{"compound": "P21/c La2Si2O7(001) on Fm-3m Pt(100)", "method": "r2SCAN+rVV10", "remark": "an idealized interface; this method failed its lab check", "inverse interfacial capacitance density at fixed ionic positions [m²/F]": 3.0, "EOT increase with ions held fixed [Å]": 1.0}
{"compound": "NaSrMg2F7", "space_group": "#74", "method": "r2SCAN meta-GGA", "computed minimum direct band gap [eV]": 7.51}